First-principles data

AM05 predicts that skutterudite iridium triantimonide has a unit cell volume of 796.2 Å³ and a number of atoms in the cell of 32.